r²SCAN+rVV10 gives amorphous Al oxynitride with 40% N (remark: a learned potential made the glass) a specific mass of 3.10 g cm⁻³.
r²SCAN+rVV10 with HSE06 band edges gives Cmce KO(110) on I4/mmm Ca4Sb2O(001), fit 2 a valence band offset ΔE$_v$ (positive if lower in Ca$_4$Sb$_2$O) of -2.57 eV and a conduction band offset ΔE$_c$ (positive if lower in Ca$_4$Sb$_2$O) of 0.303 eV.
r²SCAN gives Pd$_2$PtSn$_8$ in P$\bar{1}$, no. 2 a calculated energy band gap of 0.00 eV.
Boltzmann equation in r²SCAN+rVV10, with Cd's mass set to 200.6 predicts that Mg$_2$CdS$_3$ in Cmc2$_1$, no. 36 (temperature: 300, mass of: Cd, mass: 200.6) has an off-diagonal share of the phonon thermal conductivity at 300 K from r2SCAN Boltzmann transport with one atomic species assigned a different mass of 1.99 %, a Γ$_{4ph}$/Γ$_{total}$ of heat-carrying phonons at 300 K (r2SCAN, BTE, mass of one element changed) of 15.5 %, a mean free path above which phonons carry half of the heat at 300 K (Boltzmann transport equation, r²SCAN, altered mass for one element) of 255.9 nm, a BTE-calculated LTC along the a axis at 300 K using r2SCAN with one element assigned a different mass of 6.48 W/m·K, a κ$_L$ along b at 300 K (r2SCAN, phonon BTE, modified mass for one element) of 6.81 W/m·K and a r²SCAN Boltzmann transport lattice thermal conductivity κ$_{lat}$ along c at 300 K with an artificial mass for one element of 8.11 W/m·K.
r²SCAN gives Sr$_5$Sn$_3$F in I4/mcm, no. 140 a shortest Sr–F bond length of 2.51 Å, a Sn–Sn nearest-neighbor distance of 2.93 Å and a shortest Sr–Sn bond length of 3.42 Å.
r²SCAN+rVV10 gives BiMnSe$_3$ in P2$_1$/m, no. 11 (evaluated at temperature T = 300 K) a wavenumber below which vibrational modes carry 50% of the heat current of 30 1/cm and a wavenumber below which vibrational modes carry 90% of the heat current of 95 1/cm.
r²SCAN predicts that Y2CoNiSi4 in Amm2 has a bulk modulus K of 132 GPa.
r²SCAN gives K4SrU3O12 in Im-3m a shortest U–O bond length of 1.93 Å, a shortest Sr–O bond length of 2.42 Å and a shortest K–O bond length of 3.08 Å.
GGA-PBEsol gives Sr$_2$Li$_2$CoO$_2$S$_2$ in I4/mmm, no. 139 a unit-cell parameter a of 3.813 Å, a unit-cell parameter c of 19.07 Å, a volumetric mass density of 4.124 g cm⁻³, a mean distance to the closest neighbouring atom of 2.278 Å, a min. O–1NN distance of 1.906 Å and a distance from O to its farthest first-shell neighbor of 1.906 Å.
r²SCAN+U predicts that AgFe$_2$Mo$_3$O$_{12}$(010) surface in P$\bar{1}$, no. 2 (terminated by O over O and AgO, from the bulk band edges) has a VBM depth below vacuum of 5.55 eV.
r²SCAN+rVV10 shifted to the HSE06 gap predicts that RuOCl2 in Immm has a refractive index n$_a$ at 589 nm of 2.61, an index of refraction along b at a wavelength of 589 nm of 14.07 and a c-axis refractive index at 589 nm of 2.41.
r²SCAN predicts that Y$_{12}$Co$_6$Pt in Im$\bar{3}$, no. 204 has an yttrium 4d occupation number per atom of 2.1, a DOS-weighted average of E − E$_F$ over occupied Y 4d states of -1.54 eV, a cobalt 3d occupation number per atom of 7.9, a DOS-weighted average of E − E$_F$ over occupied Co 3d states of -1.78 eV, a platinum 5d occupation number per atom of 9.1 and a DOS-weighted average of E − E$_F$ over occupied Pt 5d states of -2.80 eV.
r²SCAN gives VFe$_2$Pt in P4/mmm, no. 123 an avg. Bader charge (V) of 1.07 e, an avg. Bader charge (Fe) of 0.18 e and an avg. Bader charge (Pt) of -1.43 e.
PET-OMat-S (machine-learned potential) predicts that ordered KTe$_{0.75}$Se$_{0.25}$ in Pm, no. 6 has a lowest optical phonon frequency at Γ (imaginary shown as negative) of 26.62 1/cm.
r²SCAN predicts that Sc2NiS in Cmcm has a scandium 3d occupation number per atom of 1.9, a DOS-weighted average of E − E$_F$ over occupied Sc 3d states of -2.52 eV, a nickel 3d occupation number per atom of 8.9, a DOS-weighted average of E − E$_F$ over occupied Ni 3d states of -2.03 eV, a sulfur 3p occupation number per atom of 4.8 and a DOS-weighted average of E − E$_F$ over occupied S 3p states of -5.31 eV.
r²SCAN predicts that Ta$_3$GeN in Cmcm, no. 63 has a calculated energy band gap of 0.00 eV.
r²SCAN predicts that the (111) surface of ZrTi2Ni in Cmcm (no spin) has a work function of 3.22 eV.
r²SCAN predicts that ScHf$_5$N$_6$ in C2/m, no. 12 has a volume of 11.5 A^3/atom.
r²SCAN gives ScIr$_3$B in Pm$\bar{3}$m, no. 221 (remark: metallic, and in good metals electrons carry most of the heat) an electronic thermal conductivity from the Wiedemann–Franz law at 300 K of 26 W/m·K, a B/G of 1.96, a speed of sound (longitudinal) of 5.36 km/s, a transverse speed of sound of 2.95 km/s, an average acoustic velocity of 3.29 km/s, a Debye temp. of 407 K and a minimum lattice thermal conductivity κ$_{min}$ of 1.1 W/m·K.
r²SCAN predicts that Sc$_6$Cu$_2$Ga in Immm, no. 71 has an avg. Bader charge (Sc) of 1.10 e, an avg. Bader charge (Cu) of -2.06 e and an avg. Bader charge (Ga) of -2.49 e.
r²SCAN predicts that NbNiSi in Pnma, no. 62 (remark: without LO-TO splitting) has a highest optical phonon frequency at Γ of 424 1/cm.
r²SCAN+rVV10 shifted to the HSE06 gap predicts that (N$_2$H$_6$)(AsF$_3$)F$_2$ in Ama2, no. 40 has a refractive index in the long-wavelength limit of 1.54, a high-frequency dielectric constant of 2.38, a refractive index at 589 nm of 1.56, a long-wavelength Δn of 0.043, a Δn(589 nm) of 0.047 and an Abbe no. of 62.
r²SCAN+U gives Mn9(PO4)8 in P-1 a magnetic moment per atom of 0.06 Bohr magnetons per atom.
ωB97X gives CaO$_3$ in Aea2, no. 41 a calculated lowest direct band-gap energy E$_{dir}$ of 10.11 eV.
r²SCAN with spin–orbit coupling gives hole transport in GaTiSbO$_6$ in P4$_2$nm, no. 102 a maximum PF/τ at 300 K of 5.1 ×10¹⁰ W/(m K² s), a maximum PF/τ at 600 K of 13 ×10¹⁰ W/(m K² s) and a maximum PF/τ at 900 K of 22 ×10¹⁰ W/(m K² s).
r²SCAN with HSE06 band edges predicts that interstitial Li in TbPO4 in I41/amd (in the growth that favours it most) (remark: further charges may be stable) has an E$_{form}$ (E$_F$ at midgap) of 0.66 eV.
r²SCAN+rVV10 predicts that SrLa$_2$YSe$_4$ in P2/m, no. 10 has an interband contribution to ε$_2$ at 3 eV of 0.83 and an interband contribution to ε$_2$ at 5 eV of 6.9.
PBEsol+DMFT at 600 K predicts that copper metasilicate (CuSiO$_3$) in Pmma, no. 51 (double counting: following, bands: pbesol, kelvin: 600) has a minimum of the magnetic-ion character at the VBM and at the CBM (DMFT, 0 if gapless or if the gap is set by a wide band) of 43 %.
r²SCAN+rVV10 predicts that YScC in C2/m, no. 12 has a volume of 20.2 A^3/atom.
r²SCAN+rVV10 predicts that La$_3$GaSe$_6$ in Cmc2$_1$, no. 36 has a principal EFG component V$_{zz}$ at the Ga site of 2.02 ×10²¹ V/m², an electric field gradient asymmetry η at the gallium nucleus of 0.52, an abs(C$_Q$) for Ga of 8.37 MHz and a highest Ga NQR frequency of 4.36 MHz.
GGA-PBEsol predicts that baddeleyite-type TiO2 in P21/c (+3% biaxial strain in the (001) plane) has an E$_{strain}$ of 19.48 meV atom⁻¹ and a mean in-plane stress σ$_∥$ (positive = tensile) of 9.456 GPa.
r²SCAN gives La$_8$PtAu$_2$ in C2/m, no. 12 a CIE 1976 lightness of 85, a CIELAB red-green coordinate a* of -1, a colour coordinate b* of 4 and a colour coordinate C* (CIELAB) of 4.